Within r2SCAN with spin–orbit coupling, hexagonal Zn2V3O8 (P6_3mc) is found to have a magnetization due to electron spin of 0.26 T.